First-principles data

27H-silicon carbide in P3m1
functional: r2SCAN
electron Frohlich coupling: 0.471
electron polaron binding: 57 meV
electron polaron mass: 0.61 m_e
mean longitudinal polar phonon: 121 meV